crystal; symmetry; theory; result
C13H11Cl2N2Sb; P21/m; r2SCAN+rVV10 shifted to the HSE06 gap; "refractive index (589 nm, 45° from c) 1.68; refractive index at 589 nm for light polarized at 39° to a 2.13; real part of the refractive index for E ∥ b at 589 nm 2.34"
AgInTe3Zr; P21/m; r2SCAN shifted to the HSE06 gap + spin-orbit coupling; "refractive index (589 nm, 5° from c) 3.83; real part of the refractive index for E ∥ b at 589 nm 3.86; 589 nm index of refraction with vibration direction approximately normal to (100) 4.05"
B2Fr2HfO6; R-3m; r2SCAN shifted to the HSE06 gap; "ordinary refractive index at 589 nm 1.76; refractive index for 589 nm light polarised parallel to the c-axis 1.70"
Ba2S6Tl3U; C2/m; r2SCAN+rVV10 shifted to the HSE06 gap; "refractive index at 589 nm for light polarized at 7° to a 2.59; real part of the refractive index for E ∥ b at 589 nm 2.60; refractive index (589 nm, nearly ⊥ ab plane) 2.69"
Rb2SnSe2S; P-1; r2SCAN+rVV10 shifted to the HSE06 gap; "refractive index at 589 nm for light polarized at 9° to a 2.02; refractive index (589 nm, 30° from c) 2.17; refractive index n at 35° from [010] (λ = 589 nm) 2.26"
Ce2K2Se6Sn; C2/m; r2SCAN+rVV10 shifted to the HSE06 gap; "refractive index (589 nm, nearly ⊥ ab plane) 2.53; real part of the refractive index for E ∥ b at 589 nm 2.75; refractive index at 589 nm for light polarized at 4° to a 2.80"
Br4CsI; C2/c; r2SCAN+rVV10 shifted to the HSE06 gap; "refractive index (589 nm, 13° from c) 2.22; real part of the refractive index for E ∥ b at 589 nm 2.39; refractive index at 589 nm for light polarized at 19° to a 2.78"
C8H7FO2; P21/c; r2SCAN+rVV10 shifted to the HSE06 gap; "refractive index na at 589 nm 1.58; refractive index along c* at a wavelength of 589 nm 1.91; real part of the refractive index for E ∥ b at 589 nm 1.96"
Na3Sc2TiTe6; C2/m; r2SCAN+rVV10 shifted to the HSE06 gap; "refractive index (589 nm, nearly ⊥ ab plane) 2.95; refractive index at 589 nm for light polarized at 15° to a 3.66; refractive index n at 16° from [010] (λ = 589 nm) 3.70"
B2Be2EuO6; Fddd; r2SCAN shifted to the HSE06 gap; "refractive index na at 589 nm 1.65; real part of the refractive index for E ∥ b at 589 nm 1.69; refractive index for 589 nm light polarised parallel to the c-axis 1.70"
As2K2O8Th; P21/c; r2SCAN shifted to the HSE06 gap; "refractive index na at 589 nm 1.74; real part of the refractive index for E ∥ b at 589 nm 1.76; refractive index along c* at a wavelength of 589 nm 1.76"
H2KO4Sb2Te2; R-3; r2SCAN shifted to the HSE06 gap; "ordinary refractive index at 589 nm 3.05; refractive index for 589 nm light polarised parallel to the c-axis 2.93"
Ba2S2SiTe2; P21/m; r2SCAN+rVV10 shifted to the HSE06 gap; "real part of the refractive index for E ∥ b at 589 nm 2.46; 589 nm index of refraction with vibration direction approximately normal to (100) 2.51; refractive index (589 nm, 3° from c) 2.69"
AlNaP; C2/m; r2SCAN shifted to the HSE06 gap; "refractive index along c* at a wavelength of 589 nm 2.91; real part of the refractive index for E ∥ b at 589 nm 3.14; refractive index na at 589 nm 3.37"
C12H10Br3N3O2; P-1; r2SCAN+rVV10 shifted to the HSE06 gap; "refractive index at 589 nm for light polarized at 14° to a 1.69; refractive index (589 nm, 41° from c) 2.53; refractive index n at 39° from [010] (λ = 589 nm) 2.18"
Ca2Cl6NaRb; R3; r2SCAN+rVV10 shifted to the HSE06 gap; "ordinary refractive index at 589 nm 1.65; refractive index for 589 nm light polarised parallel to the c-axis 1.64"
C26H24Cl6Ga2P2; P-1; r2SCAN+rVV10 shifted to the HSE06 gap; "refractive index at 589 nm for light polarized at 30° to a 1.74; refractive index n at 49° from [010] (λ = 589 nm) 1.82; refractive index n at 45° from [010] (λ = 589 nm) 1.93"
Cs2S7SrU2; I4/mmm; r2SCAN+rVV10 shifted to the HSE06 gap; "ordinary refractive index at 589 nm 2.95; refractive index for 589 nm light polarised parallel to the c-axis 2.89"
CmBrCl2; Pm; r2SCAN+rVV10 shifted to the HSE06 gap; "refractive index at 589 nm for light polarized at 29° to a 2.00; refractive index (589 nm, 57° from c) 2.01; real part of the refractive index for E ∥ b at 589 nm 2.05"
AsO5Sb; P212121; r2SCAN shifted to the HSE06 gap; "refractive index na at 589 nm 1.77; real part of the refractive index for E ∥ b at 589 nm 1.79; refractive index for 589 nm light polarised parallel to the c-axis 1.76"
Mo2Te3Se; P-6m2; r2SCAN+rVV10 shifted to the HSE06 gap; "ordinary refractive index at 589 nm 5.51; refractive index for 589 nm light polarised parallel to the c-axis 4.09"
BiO6PrRa2; R-3; r2SCAN shifted to the HSE06 gap; "ordinary refractive index at 589 nm 2.11; refractive index for 589 nm light polarised parallel to the c-axis 2.10"
KO5PPu; C2/c; r2SCAN shifted to the HSE06 gap; "index of refraction for 589 nm light polarized perpendicular to the bc-plane 1.70; real part of the refractive index for E ∥ b at 589 nm 1.76; refractive index for 589 nm light polarised parallel to the c-axis 2.16"
B2GeO8Tb2; Pbcn; r2SCAN shifted to the HSE06 gap; "refractive index na at 589 nm 1.87; real part of the refractive index for E ∥ b at 589 nm 1.83; refractive index for 589 nm light polarised parallel to the c-axis 1.83"
AuCl4Tl5; I4/m; r2SCAN+rVV10 shifted to the HSE06 gap; "ordinary refractive index at 589 nm 3.28; refractive index for 589 nm light polarised parallel to the c-axis 0.91"
CaInNbO5; C2/c; r2SCAN shifted to the HSE06 gap; "589 nm index of refraction with vibration direction approximately normal to (100) 2.00; real part of the refractive index for E ∥ b at 589 nm 2.01; refractive index (589 nm, 3° from c) 2.04"
Ba4GeP4; P42/nmc; r2SCAN+rVV10 shifted to the HSE06 gap; "ordinary refractive index at 589 nm 3.21; refractive index for 589 nm light polarised parallel to the c-axis 3.36"
BO3S3Sm3; P-1; r2SCAN shifted to the HSE06 gap; "refractive index (589 nm, 14° from c) 2.37; refractive index at 589 nm for light polarized at 17° to a 2.42; refractive index n at 12° from [010] (λ = 589 nm) 2.45"
Se5Sn4Sr; Immm; r2SCAN+rVV10 shifted to the HSE06 gap; "refractive index na at 589 nm 4.69; real part of the refractive index for E ∥ b at 589 nm 4.92; refractive index for 589 nm light polarised parallel to the c-axis 5.30"
ErK3Nd2O6; C2/m; r2SCAN shifted to the HSE06 gap; "refractive index along c* at a wavelength of 589 nm 1.80; refractive index na at 589 nm 1.89; real part of the refractive index for E ∥ b at 589 nm 1.89"
Bi3InO6; R-3; r2SCAN shifted to the HSE06 gap; "ordinary refractive index at 589 nm 2.42; refractive index for 589 nm light polarised parallel to the c-axis 2.31"
Te2W; R3m; r2SCAN+rVV10 shifted to the HSE06 gap; "ordinary refractive index at 589 nm 4.75; refractive index for 589 nm light polarised parallel to the c-axis 3.73"